DFT results

[MACE-MPA-0 (machine-learned potential)] gold indium selenide AuInSe2 (P3m1, trigonal): unit cell volume (4 atoms) = 120.2 Å³
[r2SCAN] thallium lanthanum telluride TlLaTe2 (R3m, rhombohedral): cell volume V (hexagonal axes) = 466.0 Å³, number of formula units Z = 3
[PET-OMat-S (machine-learned potential)] tantalum molybdenum carbide Ta4MoC5 (R-3m, rhombohedral): conventional cell volume (hexagonal axes, Z = 3) = 332.0 Å³
[r2SCAN] Mo-Pt-Ag compound MoPt2Ag (P4/mmm, tetragonal): cell volume V (Z = 1) = 62.70 Å³
[MACE-MPA-0 (machine-learned potential)] Ge6SSe2Te3 (C2, monoclinic): conventional cell volume = 612.5 Å³, number of atoms in the cell = 24
[PBEsol] lead aluminum tantalum oxide Pb2AlTaO6 (Fm-3m, cubic): unit cell volume = 480.1 Å³, number of formula units Z = 4, volume per atom = 12.00 Å³
[PBEsol] UGeSe (I4/mmm, tetragonal): unit-cell volume = 244.6 Å³, number of atoms in the cell = 12
[PBEsol] CuGa3Sb2Te2 (P-4m2): conventional cell volume (Z = 1) = 221.7 Å³
[r2SCAN] Sr3MgSi2O8 (tristrontium magnesium disilicate) (C2/c, monoclinic): unit cell volume (Z = 4) = 715.7 Å³
[rVV10] SnCu2SiO6 (Pmm2, orthorhombic) (remark: not the ground state): cell volume = 123.9 Å³, number of atoms in the cell = 10
[r2SCAN+U] V6AlMg7LiO15 (P1, triclinic): unit cell volume = 285.0 Å³, number of formula units Z = 1, volume per atom = 9.500 Å³
[PBE] ZrMo3N4 (Cmmm): volume of the conventional unit cell = 169.4 Å³, number of formula units Z = 2
[r2SCAN] Pr-Ni-Zn compound Pr2NiZn (Amm2, orthorhombic): cell volume V = 196.0 Å³, number of formula units Z = 2
[r2SCAN] La-Pd-Au compound La2Pd5Au5 (Pmmm, orthorhombic): unit cell volume (Z = 1) = 235.6 Å³, volume per atom = 19.63 Å³
[MS2] SrRuZn (P-6m2): volume of the unit cell (3 atoms) = 67.64 Å³
[r2SCAN+rVV10] magnesium palladium indium antimonide MgPdInSb3 (P21, monoclinic): cell volume (Z = 2) = 300.5 Å³
[r2SCAN] potassium bismuth selenide KBiSe2 (C2/c, monoclinic): volume of the unit cell = 539.7 Å³, number of atoms in the cell = 16
[r2SCAN+rVV10] C14H10Cl4FeO2S7 (P-1, triclinic): volume of the unit cell = 1065 Å³, number of atoms in the cell = 76, volume per atom = 14.02 Å³
[WC] Nb-Mo compound NbMo3 (Fm-3m, cubic): unit cell volume (Z = 4) = 253.6 Å³
[PBE] vanadium molybdenum nitride VMoN2 (P63/mmc, hexagonal): conventional cell volume = 74.57 Å³, number of formula units Z = 2, volume per atom = 9.321 Å³
[r2SCAN] niobium phosphide Nb3P2 (P4/m, tetragonal): cell volume (Z = 4) = 318.2 Å³
[r2SCAN+rVV10] LaTeCl (P4/nmm, tetragonal): volume of the unit cell = 170.2 Å³, number of formula units Z = 2
[r2SCAN] hexagonal vanadium disilicide: unit cell volume (Z = 3) = 112.4 Å³
[vdW-DF3-opt1] strontium calcium arsenide SrCaAs4 (C2/m, monoclinic): volume of the conventional unit cell = 290.6 Å³, number of formula units Z = 2